Calculated properties

| Formula | Symmetry | Method | Remark | Result |
|---|---|---|---|---|
| Y2Hf2O7 pyrochlore | - | r2SCAN meta-GGA | - | unit-cell volume 1143 Å³; number of formula units Z 8 |
| rhombohedral BaIrNiGa | R3m | DFT-LDA | - | conventional cell volume (hexagonal axes, 12 atoms) 253.0 Å³; volume per atom 21.09 Å³ |
| orthorhombic ReMoB2 | Amm2 | r2SCAN meta-GGA | - | unit cell volume (Z = 2) 80.99 Å³ |
| ScAuAl | P63mc | revPBE | - | unit cell volume (6 atoms) 114.1 Å³ |
| tetragonal UFeGa5 | P4/mmm | r2SCAN meta-GGA | doubtful | unit cell volume 122.3 Å³; number of atoms in the cell 7 |
| V2Ir3Si | P4/mmm | LAK | - | unit cell volume 82.23 Å³; number of formula units Z 1; volume per atom 13.71 Å³ |
| monoclinic Li3YAs2 | C2/m | PET-MAD-S 1.6+D3(BJ) (machine-learned potential) | - | unit-cell volume (12 atoms) 204.1 Å³ |
| monoclinic NaTlCaS2 | C2/m | r2SCAN meta-GGA | - | unit cell volume 516.4 Å³; number of formula units Z 4 |